First-principles data

[PBEsol+D3] indium phosphide, +6.75% shear strain between [001] and [110]: electron band mass = 0.05 mₑ [observed: unstrained InP (F-43m): electron mass 0.077 m_e (conductivity)]
[r2SCAN+U] spinel calcium ferrite: calculated lowest direct bandgap = 2.45 eV [observed: CaFe2O4 (orthorhombic, Pnma): band gap 1.9 eV]
[r2SCAN+rVV10] GeClBr (C2/m, no. 12), at 2 GPa: calculated minimum vertical band gap = 2.538 eV
[r2SCAN+U] Ni8MnO9 (P-31m), neutral Ni vacancy: vacancy-induced Δμ_tot = 4 μB
[r2SCAN] lithium nitrate (R-3c, no. 167): root-mean-square displacement of Li along one axis at 298 K = 0.133 Å, root-mean-square displacement of N along one axis at 298 K = 0.092 Å, root-mean-square displacement of O along one axis at 298 K = 0.110 Å
[r2SCAN with HSE06 band edges] ZrGa/InGaAs2(001) stack (remark: this method failed its lab check): Schottky barrier height for holes = 0.43 eV
[r2SCAN] Sr2Pd6SnP (R-3m, no. 166): real dielectric function ε1(633 nm) = 0.46, imaginary permittivity ε″ at 633 nm = 18
[r2SCAN+rVV10] Cs6K3AlSb4 (P63/mmc, no. 194), (0001) surface, terminated by half a plane of Cs, with K3AlSb3 beneath, from the bulk band edges: E_vac − E_VBM = 2.16 eV